{"compound": "SrZn15SeS15", "space_group": "Pc", "method": "r2SCANh", "cell volume V (Z = 2) [Å³]": 1305}
{"compound": "V2NiPt2Pd", "space_group": "Pmm2", "method": "OFR2", "cell volume V [Å³]": 80.48, "number of atoms in the cell": 6}
{"compound": "CaGe₅P₆Se₁₇S", "space_group": "Pc", "method": "r2SCAN+rVV10", "unit cell volume (60 atoms) [Å³]": 1498, "volume per atom [Å³]": 24.97}
{"compound": "CrCo₆Sn", "space_group": "P4/mmm", "method": "rVV10", "remark": "doubtful", "cell volume [Å³]": 95.97, "number of formula units Z": 1}
{"compound": "AcCmO3", "space_group": "P3m1", "method": "r²SCAN", "volume of the unit cell [Å³]": 83.45, "number of atoms in the cell": 5}
{"compound": "Co2Al5", "space_group": "C2/m", "method": "PET-OMat-S (machine-learned potential)", "unit cell volume [Å³]": 193.1, "number of formula units Z": 2}
{"compound": "YTaS₄", "space_group": "P2/c", "method": "LDA", "volume of the unit cell [Å³]": 246.2, "number of formula units Z": 2}
{"compound": "V₃Pd₁₂Al", "space_group": "P4/mmm", "method": "r²SCAN", "unit-cell volume [Å³]": 233.1, "number of formula units Z": 1, "volume per atom [Å³]": 14.57}
{"compound": "TbSBr", "space_group": "P4/nmm", "method": "SevenNet-0 (machine-learned potential)", "cell volume [Å³]": 140.7, "number of atoms in the cell": 6, "volume per atom [Å³]": 23.44}
{"compound": "Ti₃Sn", "space_group": "Pm3̄m", "method": "PBEsol", "cell volume V (Z = 1) [Å³]": 69.46}
{"compound": "Ca₂BiTaO₆", "space_group": "I4/m", "method": "LDA", "unit cell volume (20 atoms) [Å³]": 272.6}
{"compound": "CaV₃O₈", "space_group": "P2₁/m", "method": "r2SCAN+U", "volume of the conventional unit cell (Z = 2) [Å³]": 346.1}